DFT results

When O2PdSSi (space group Pmma) (under an applied pressure of 4 GPa) is calculated with r2SCAN+rVV10 (remark: without LO-TO splitting), the highest Γ-point phonon frequency is 1053 cm^-1. When α-ThC2 (space group C2/c) is calculated with r²SCAN (remark: without LO-TO splitting), the highest Γ-point phonon frequency is 1552 cm^-1. When Cu2HgCl2Br2 (space group C2) is calculated with PET-OMAD-S+D3(BJ) (machine-learned potential) (remark: without LO-TO splitting), the highest Γ-point phonon frequency is 260 cm^-1. We ran r²SCAN on BaO4Se (space group P2_1/c) (remark: without LO-TO splitting) and found that its highest Γ-point phonon frequency is 894 cm^-1. We ran PET-OMat-S (machine-learned potential) on As2BiY3 (space group P-3m1) (under biaxial strain of +0.8% in the (0001) plane) (remark: without LO-TO splitting) and found that its highest Γ-point phonon frequency is 184 cm^-1. We ran SevenNet-0 (machine-learned potential) on Bi3Sc6Se2Te (space group C2/m) (remark: without LO-TO splitting) and found that its highest Γ-point phonon frequency is 197 cm^-1. We ran PBEsol on Sn2Si3Ge3 (space group Pm) (+2% uniaxial strain along [001], other dimensions held) (remark: without LO-TO splitting) and found that its highest Γ-point phonon frequency is 374 cm^-1. When GeVCSn (space group Cc) (at 5 GPa) is calculated with r²SCAN (remark: without LO-TO splitting), the highest Γ-point phonon frequency is 622 cm^-1. We ran PET-OMat-S (machine-learned potential) on Ni3S (nickel sulfide) (space group Cmcm) (under biaxial strain of +3% in the (001) plane) (remark: without LO-TO splitting) and found that its highest Γ-point phonon frequency is 406 cm^-1. We ran r²SCAN on IrPS (space group P2_13) (remark: without LO-TO splitting) and found that its highest Γ-point phonon frequency is 473 cm^-1. We ran r²SCAN on Sr2AgCuO4 (strontium silver copper oxide) (space group P4/mmm) (remark: without LO-TO splitting) and found that its highest Γ-point phonon frequency is 552 cm^-1. We ran r²SCAN on the Mg-Sc-Cu-Zn compound MgScCuZn (space group F-43m) (remark: without LO-TO splitting) and found that its highest Γ-point phonon frequency is 269 cm^-1. We ran PBEsol on PbSn4S5 (space group R-3m) (remark: without LO-TO splitting) and found that its highest Γ-point phonon frequency is 230 cm^-1. When Br6CdSi (space group R-3) is calculated with PET-MAD-S 1.6+D3(BJ) (machine-learned potential) (remark: without LO-TO splitting), the highest Γ-point phonon frequency is 302 cm^-1. We ran MACE-MPA-0 (machine-learned potential) on the Ti-Cu compound Ti2Cu3 (space group Cmcm) (remark: without LO-TO splitting) and found that its highest Γ-point phonon frequency is 235 cm^-1. When SnMoGe2 (tin molybdenum germanide) (space group Pmc2_1) (at the lattice parameters of SnPbGe2) is calculated with r²SCAN (remark: without LO-TO splitting), the highest Γ-point phonon frequency is 222 cm^-1.